Simulation summary

With r²SCAN, we obtain for ZnPdRhCa2 [Imm2] an electric field gradient (EFG) V_zz at palladium nuclei of -14.7 ×10²¹ V/m², a (V_xx − V_yy)/V_zz at the Pd site of 0.65, a magnitude of C_Q(Pd) of 235 MHz, a highest NQR transition frequency for Pd of 65.8 MHz, an electric field gradient (EFG) V_zz at zinc nuclei of 8.05 ×10²¹ V/m² and a (V_xx − V_yy)/V_zz at the Zn site of 0.69.

With r2SCAN with HSE06 band edges, we obtain for a titanium dopant on an aluminum site in andalusite (Al2SiO5) (4e site, x = 0, y = 0, z = 0.24, in the growth limit that most favours the defect) a defect formation energy of the +1 charge state for E_F at the valence band edge of -3.20 eV, a defect formation energy of the 0 charge state for E_F at the valence band edge of 0.75 eV, a defect formation energy of the -1 charge state for E_F at the valence band edge of 6.76 eV and a defect formation energy of the -2 charge state for E_F at the valence band edge of 14.12 eV.

Calculations on a molybdenum monovacancy in MoWS4 [P-3m1] with r2SCAN+rVV10 with HSE06 band edges yield a number of unpaired electrons in the 0 charge state of 0.00, a number of unpaired electrons in the -1 charge state of 1 and a number of unpaired electrons in the -2 charge state of 0.00.

Calculations on a neutral Zr vacancy (site 3 of 3) in Zr5CN4 [Immm] (30-atom cell) with r²SCAN yield a mean density of states in a window of roughly ±0.4 eV centred on E_F of 0.254 states/eV per atom.